{"compound": "CsCr2F6", "space_group": "F222", "method": "r2SCAN+U", "maximum on-site magnetic moment [Bohr magnetons]": 3.11, "magnetization [T]": 0.00, "ferromagnetic stabilization energy relative to the lowest competing magnetic order [meV per magnetic atom]": -4}
{"compound": "La2CuFeO6", "space_group": "R-3", "method": "r2SCAN+U", "maximum on-site magnetic moment [Bohr magnetons]": 3.76, "magnetization [T]": 0.30}
{"compound": "KTcO(PO4)", "space_group": "#12", "method": "r²SCAN", "maximum on-site magnetic moment [Bohr magnetons]": 1.11, "magnetization [T]": 0.00, "ferromagnetic stabilization energy relative to the lowest competing magnetic order [meV per magnetic atom]": -219}
{"compound": "Na2CrMoS4", "space_group": "#156", "method": "r2SCANh", "maximum on-site magnetic moment [Bohr magnetons]": 2.80, "magnetization [T]": 0.00, "ferromagnetic stabilization energy relative to the lowest competing magnetic order [meV per magnetic atom]": -67}
{"compound": "Y3Ni", "space_group": "#62", "method": "r²SCAN", "maximum on-site magnetic moment [Bohr magnetons]": 0.08, "magnetization [T]": 0.08, "unsigned degree of spin polarisation at EF [%]": 3, "ferromagnetic stabilization energy relative to the lowest competing magnetic order [meV per magnetic atom]": 7}
{"compound": "Sr2CuO3", "space_group": "#71", "method": "GGA-PBE", "maximum on-site magnetic moment [Bohr magnetons]": 0.22, "magnetization [T]": 0.00, "experiment": "ordered moment 0.06 μB (for Cu)"}
{"compound": "LaZr2Zn9", "space_group": "#166", "method": "r²SCAN", "maximum on-site magnetic moment [Bohr magnetons]": 0.61, "magnetization [T]": 0.13, "unsigned degree of spin polarisation at EF [%]": 27, "ferromagnetic stabilization energy relative to the lowest competing magnetic order [meV per magnetic atom]": 10}
{"compound": "(ClO2)IrF6", "space_group": "#59", "method": "r2SCAN+rVV10", "remark": "the magnetic order is undecided", "maximum on-site magnetic moment [Bohr magnetons]": 0.91, "magnetization [T]": 0.00, "ferromagnetic stabilization energy relative to the lowest competing magnetic order [meV per magnetic atom]": -1}
{"compound": "ScCoBi", "space_group": "F-43m", "method": "r²SCAN", "maximum on-site magnetic moment [Bohr magnetons]": 1.11, "magnetization [T]": 0.00, "unsigned degree of spin polarisation at EF [%]": 0.0, "ferromagnetic stabilization energy relative to the lowest competing magnetic order [meV per magnetic atom]": -22.8}
{"compound": "Na3Fe5O9", "space_group": "#1", "method": "r2SCAN+U", "maximum on-site magnetic moment [Bohr magnetons]": 3.71, "magnetization [T]": 0.00, "ferromagnetic stabilization energy relative to the lowest competing magnetic order [meV per magnetic atom]": -297}
{"compound": "KCuCl2F", "space_group": "#140", "method": "r²SCAN", "maximum on-site magnetic moment [Bohr magnetons]": 0.61, "magnetization [T]": 0.00, "ferromagnetic stabilization energy relative to the lowest competing magnetic order [meV per magnetic atom]": -111}
{"compound": "ZrMnFeIr5", "space_group": "#123", "method": "r²SCAN", "maximum on-site magnetic moment [Bohr magnetons]": 3.47, "magnetization [T]": 0.00, "unsigned degree of spin polarisation at EF [%]": 0.0, "ferromagnetic stabilization energy relative to the lowest competing magnetic order [meV per magnetic atom]": -155}